First-principles data

monoclinic Cu₃Ni₂ (space group C2/m, No. 12) was studied in DFT-LDA, where its volume of the unit cell equals 106.2 Å³ and its number of atoms in the cell equals 10.
Within PET-OMat-S (machine-learned potential), tetragonal Pt₆CoMn (space group P4mm, No. 99) is found to have a volume of the unit cell of 119.2 Å³ and a number of atoms in the cell of 8.
tetragonal Fe₂SrAs₂ (space group I4/mmm, No. 139) was studied in DFT (PBEsol), where its volume of the unit cell (10 atoms) equals 173.9 Å³ and its volume per atom equals 17.39 Å³.
Within DFT-LDA, trigonal Sn₅S₇ (space group P3̄m1, No. 164) is found to have a volume of the unit cell (12 atoms) of 264.3 Å³ and a volume per atom of 22.03 Å³.
ZrCu4Ga (space group F-43m) was studied in r2SCAN meta-GGA, where its volume of the unit cell equals 329.7 Å³ and its number of atoms in the cell equals 24.
orthorhombic Cs₄Li₂PBi (space group Amm2, No. 38) was studied in HSE06 hybrid DFT, where its volume of the unit cell (16 atoms) equals 650.3 Å³.
triclinic CsSbH₂Cl₈ (space group P1̄, No. 2) was studied in r2SCAN+rVV10, where its volume of the unit cell (Z = 1) equals 305.8 Å³.
Within DFT (PBE), tetragonal ordered In₀.₅Al₀.₅Sb (space group P4̄m2, No. 115) is found to have a volume of the unit cell of 133.8 Å³, a number of atoms in the cell of 4 and a volume per atom of 33.44 Å³.
Within DFT-LDA, hexagonal SnZnN₂ (space group P6̄m2, No. 187) is found to have a volume of the unit cell of 55.85 Å³ and a number of formula units Z of 1.
Within rev-vdW-DF2, tetragonal CuNiS₂ (space group P4̄m2, No. 115) is found to have a volume of the unit cell (4 atoms) of 66.82 Å³ and a volume per atom of 16.71 Å³.
monoclinic BiSb₃F₂₀ (space group C2, No. 5) was studied in r2SCAN+D4, where its volume of the unit cell (48 atoms) equals 660.5 Å³.
Within r2SCAN+D3(BJ), CdPSeO2 (space group C2/m) is found to have a volume of the unit cell (Z = 4) of 366.5 Å³.
MgSiO₃ ilmenite was studied in DFT-LDA, where its volume of the unit cell (hexagonal axes, 30 atoms) equals 258.4 Å³.
Within r2SCAN+rVV10, trigonal AlTlS (space group P31m, No. 157) is found to have a volume of the unit cell of 210.8 Å³, a number of atoms in the cell of 9 and a volume per atom of 23.42 Å³.
Within PET-OMat-S (machine-learned potential), Ga4As3Sb (space group Pmm2) is found to have a volume of the unit cell of 202.4 Å³ and a number of formula units Z of 1.
rhombohedral TlNaTe₂ (space group R3̄m, No. 166) was studied in r2SCAN+rVV10, where its volume of the unit cell (hexagonal axes, 12 atoms) equals 371.3 Å³ and its volume per atom equals 30.94 Å³.